{"formula": "CoPtBr₆", "sg": "R3̄", "xc": "vdW-DF-cx", "remark": "another spin order may be lower", "magnetic moment per formula unit [μB]": 3.01}
{"formula": "AgCdVO₄", "sg": "Pnma", "xc": "r²SCAN", "magnetic moment per formula unit [μB]": 0.00}
{"formula": "Ag₂BeGeS₄", "sg": "I4̄", "xc": "HSE06", "magnetic moment per formula unit [μB]": 0.00}
{"formula": "Mg₃Hg₂In", "sg": "Pmma", "xc": "PBEsol", "magnetic moment per formula unit [μB]": 0.00}